PBEsol run on ZrTi₄N₆ [Cmcm] finished: plasma energy (a) = 4.1 eV, plasma energy (b) = 3.3 eV, plasma energy (c) = 1.9 eV
PBEsol with spin–orbit coupling run on Ca₄Ir₇Sb₆ [Im-3m] finished: plasma energy = 1.9 eV, root mean square Fermi speed = 0.23 ×10⁶ m/s, states of both spins at Fermi level = 0.49 per eV per atom, electron phonon coupling lambda = 0.39, transport electron phonon coupling = 0.36, phonon energy below which half of the transport coupling lies = 13 meV
r²SCAN run on Pt5ZnAs [P4/mmm] finished: plasma energy = 4.4 eV, root mean square Fermi speed = 0.50 ×10⁶ m/s, states of both spins at Fermi level = 0.45 per eV per atom, electron phonon coupling lambda = 0.39, transport electron phonon coupling = 0.41, phonon energy below which half of the transport coupling lies = 9.2 meV
r²SCAN run on YbIn2 [P63/mmc] finished: plasma energy = 2.4 eV, root mean square Fermi speed = 0.46 ×10⁶ m/s, states of both spins at Fermi level = 0.28 per eV per atom, electron phonon coupling lambda = 0.09, transport electron phonon coupling = 0.10, phonon energy below which half of the transport coupling lies = 9.6 meV
r²SCAN run on DyPd2Ge2 [I4/mmm] finished: plasma energy = 5.5 eV, root mean square Fermi speed = 0.69 ×10⁶ m/s, coupling weighted logarithmic mean phonon energy = 10 meV, coupling weighted root mean square phonon energy = 14 meV, lambda times mean square phonon energy = 100 meV², phonon energy below which half of lambda lies = 9.7 meV
r²SCAN run on Rh₃Te₈ [R-3] finished: plasma energy (a) = 2.7 eV, plasma energy (c) = 1.4 eV
r²SCAN run on La3Pd2CuIn3 [P-62m] finished: plasma energy (a) = 2.4 eV, plasma energy (c) = 4.6 eV
PBEsol with spin–orbit coupling run on half-Heusler MgNiSb finished: plasma energy = 5.8 eV, root mean square Fermi speed = 0.69 ×10⁶ m/s, states of both spins at Fermi level = 0.48 per eV per atom, electron phonon coupling lambda = 0.26, transport electron phonon coupling = 0.25, phonon energy below which half of the transport coupling lies = 19 meV
r²SCAN run on Pr₄C₂Cl₅ [Immm] finished: plasma energy (a) = 3.3 eV, plasma energy (b) = 0.91 eV, plasma energy (c) = 0.37 eV
r²SCAN run on NdIrSi3 [I4mm] finished: plasma energy = 4.1 eV, root mean square Fermi speed = 0.64 ×10⁶ m/s, states of both spins at Fermi level = 0.27 per eV per atom, electron phonon coupling lambda = 0.44, transport electron phonon coupling = 0.43, phonon energy below which half of the transport coupling lies = 18 meV
r²SCAN run on Cu₂As [P4/nmm] finished: plasma energy = 6.3 eV, root mean square Fermi speed = 0.82 ×10⁶ m/s, states of both spins at Fermi level = 0.32 per eV per atom, electron phonon coupling lambda = 0.42, transport electron phonon coupling = 0.46, phonon energy below which half of the transport coupling lies = 12 meV
PBEsol with spin–orbit coupling run on Zr₆RuSb₂ [P-62m] finished: plasma energy = 3.0 eV, root mean square Fermi speed = 0.25 ×10⁶ m/s, coupling weighted logarithmic mean phonon energy = 13 meV, coupling weighted root mean square phonon energy = 15 meV, lambda times mean square phonon energy = 190 meV², phonon energy below which half of lambda lies = 13 meV